Formula, Space group, Case, Theory, Remark, Result
VSn2 on top of 3C-SiC(110), -, -, r²SCAN, -, energy per unit interface area 2.33 J/m²
Ba4Nb2O9, "P6_3/m, No. 176", hole trapped by its own lattice distortion, r²SCAN, -, E_trap 0.92 eV; trap level above the valence band edge 2.43 eV; lattice distortion energy 1.51 eV
LaScIr, Pnma, -, r²SCAN, -, n(La 5d) per atom summed over filled states 2.4; occupied La 5d band center relative to the Fermi level -2.15 eV; n(La 4f) per atom summed over filled states 0.2; occupied La 4f band center relative to the Fermi level -2.10 eV; n(Sc 3d) per atom summed over filled states 1.7; occupied Sc 3d band center relative to the Fermi level -1.97 eV
BaCrO6W, "C2, No. 5", -, r2SCAN+U, -, Cr spin moment magnitude (with SOC) 1.72 μB; net spin moment with SOC 2.00 μB per formula unit
TlBiCoF6, P3, -, r2SCAN+U, -, minimum Co–F interatomic distance 2.03 Å; minimum Bi–F interatomic distance 2.20 Å; minimum Tl–F interatomic distance 2.71 Å
orthorhombic CaTiO3, Pnma, "Li on Ca's site, in the growth that favours it most", r2SCAN with HSE06 band edges, "further charges may be stable; By its imaginary polar vibration the perfect crystal would distort at 0 K, and these numbers are for the undistorted form", formation energy (EF = Eg/2) 0.78 eV
Fm-3m NaI(100) on I-42d CuPN2(101), -, -, r2SCAN+rVV10, -, work of separation (WoS) 0.890 J/m²; shortest film–substrate distance 2.39 Å; interface dipole potential step ΔV -0.0124 eV
Hf2O6Ti, "P4_2/mnm, No. 136", hole carriers, HSE06 + spin-orbit coupling, -, absolute Seebeck coefficient S(T = 300 K) at doping level N = 1e+18 cm⁻³ 580 uV/K; absolute Seebeck coefficient S(T = 300 K) at doping level N = 1e+19 cm⁻³ 382 uV/K; absolute Seebeck coefficient S(T = 300 K) at doping level N = 1e+20 cm⁻³ 194 uV/K; absolute Seebeck coefficient S(T = 300 K) at doping level N = 1e+21 cm⁻³ 54 uV/K
Ba3O9SrTa2, "P-3m1, No. 164", +1.2% biaxial strain in the (10-10) plane, HISS, -, lowest ω_opt(Γ) (< 0 if imaginary) -85.71 cm⁻¹
La4IrGa3, Pmm2, -, r²SCAN, -, La 5d partial density of states at the Fermi level per eV per La atom 0.99; La 4f partial density of states at the Fermi level per eV per La atom 0.11; Ir 5d partial density of states at the Fermi level per eV per Ir atom 0.48; Ga 4s partial density of states at the Fermi level per eV per Ga atom 0.023; Ga 4p partial density of states at the Fermi level per eV per Ga atom 0.65
L10 GaTi, -, -, r²SCAN, -, relative increase in electrical resistivity with temperature at 300 K 0.38 % per K; electrical resistivity at 77 K 1.8 μΩ·cm; 8 nm wire resistivity at 300 K along the best of three axes 18 μΩ·cm; current-weighted electron mean free path at 300 K 7.3 nm; Drude momentum relaxation time at 300 K 13 fs; electronic thermal conductivity κe at 300 K estimated using the Wiedemann-Franz law 49 W m⁻¹ K⁻¹
tetragonal spinel CuO4Rh2, -, -, r²SCAN, "may be too low, without LO-TO splitting", max. phonon frequency 583 cm⁻¹
Sc8P3Te4S, R-3m, -, r²SCAN, -, B0 83 GPa
Bi2GaLa7N2, "I4/mmm, No. 139", -, r2SCAN+rVV10, -, G-modulus 32.4 GPa; Young's modulus of elasticity 83.1 GPa; Poisson's ratio ν 0.28; ρ 7.33 g cm⁻³; bulk modulus of elasticity 63.2 GPa; Ranganathan–Ostoja-Starzewski anisotropy index 0.42
AuBaPd2, "R-3m, No. 166", "(11-20) face, 11.6 Å film", r2SCAN+SOC, -, surface energy σ 0.95 J/m²
C22H32N12O10Zn, P-1, -, r2SCAN+rVV10 shifted to the HSE06 gap, -, index of refraction at 50° to the b-axis for a wavelength of 589 nm 1.51; refractive index at 37° from [001] at a wavelength of 589 nm 1.89; refractive index for 589 nm light polarised at an angle of 45° to the a-axis 1.98
As4Ba2Sr, "Fdd2, No. 43", "C-on-As substitution (C_As), site 16b at 0.08 0 0.01", HSE06, -, donor level (+/0) above Ev 0.81 eV; donor level (+/0) below Ec 0.37 eV; acceptor level (0/-) above Ev 1.09 eV; acceptor level (0/-) below Ec 0.09 eV
CuPuS3Sr, "Cmcm, No. 63", -, r²SCAN, -, occupied S 3p band center relative to the valence band maximum -3.67 eV
AgNbZn2, "P4/mmm, No. 123", -, PBEsol, -, lowest ω_opt(Γ) (< 0 if imaginary) 98.92 cm⁻¹; ρph(300 K) in the ab plane 10.57 μΩ·cm; phonon-limited electrical resistivity ρc at 300 K 18.95 μΩ·cm; λ 0.337; mean free path le of conduction electrons at 300 K 9.951 nm
Ca6Se5Te, "C2/m, No. 12", -, r2SCAN+rVV10, -, average on-site force constant of Ca 77 N/m; average on-site force constant of Te 99 N/m; average on-site force constant of Se 82 N/m
La6MoO12, "R-3, No. 148", at 600 K, r²SCAN, -, a-axis κph within one 100 nm crystallite 1.5 W m⁻¹ K⁻¹; lattice thermal conductivity along the b axis within a single 100 nm grain 1.5 W m⁻¹ K⁻¹; lattice thermal conductivity along the c axis within a single 100 nm grain 1.7 W m⁻¹ K⁻¹
Mg2NiIn, P4/mmm, -, r²SCAN, -, avg. Bader vol. (Mg) 6.4 Å3; avg. Bader vol. (Ni) 27.5 Å3; avg. Bader vol. (In) 31.6 Å3
CuPd12Y4, "Im-3m, No. 229", -, r²SCAN, -, D(EF) 0.27 per eV per atom
Bi2MnGaO6, P1, -, r2SCAN+U, -, effective density of states at the valence band edge at 300 K 3.8e+19 per cm³; VB1–VB2 splitting in the spin channel of the VBM 0.84 eV; energy distance to the opposite-spin VBM 0.78 eV